DFT results

With r²SCAN, we obtain for Nb<sub>10</sub>LiO<sub>18</sub> (P2<sub>1</sub>/c) a unit-cell volume (58 atoms) of 711.7 Å³ and a volume per atom of 12.27 Å³.
Calculations on InAlBaSe<sub>2</sub>Te<sub>2</sub> (Ama2) with PBEsol yield a unit-cell volume of 912.8 Å³, a number of formula units Z of 4 and a volume per atom of 32.60 Å³.
Calculations on RhPd2 (C2/m) with PBE yield a cell volume of 178.4 Å³, a number of formula units Z of 4 and a volume per atom of 14.87 Å³.
Calculations on AuPtW (P4/nmm) with PET-OMat-S (machine-learned potential) yield a unit cell volume (Z = 2) of 98.86 Å³ and a volume per atom of 16.48 Å³.
Calculations on BiTeSe<sub>3</sub> (P2<sub>1</sub>/m) with r2SCAN+rVV10 yield a unit cell volume of 311.2 Å³ and a number of atoms in the cell of 10.
With PBEsol+SOC, we obtain for AlLaBr<sub>6</sub> (Fm-3m) a unit cell volume of 1238 Å³, a number of atoms in the cell of 32 and a volume per atom of 38.70 Å³.
Calculations on Na2MnHfS4 (P2/m) with r²SCAN yield a unit cell volume of 159.1 Å³ and a number of atoms in the cell of 8.
With r²SCAN, we obtain for Rh<sub>2</sub>Sc<sub>3</sub>Y<sub>2</sub> (C2/m) a cell volume (Z = 2) of 321.7 Å³.